First-principles data

DFT-r2SCAN run on TaNi4Zn3 (P4/mmm) finished: conventional cell volume = 97.52 Å³, number of formula units Z = 1